Simulation summary

[PET-MAD-S 1.6+D3(BJ) (machine-learned potential)] C6H2B2F2Se4 (P-1): unit cell volume (16 atoms) = 259.4 Å³, volume per atom = 16.21 Å³
[PBE] BaHSbZn (P3m1): unit-cell volume (Z = 1) = 95.20 Å³
[r2SCAN] Sb2Sc2Se3Te3 (Imm2): unit cell volume = 566.1 Å³, number of formula units Z = 2, volume per atom = 28.30 Å³
[PBEsol] AsBr6Cs2Na (Fm-3m): cell volume = 1331 Å³, number of atoms in the cell = 40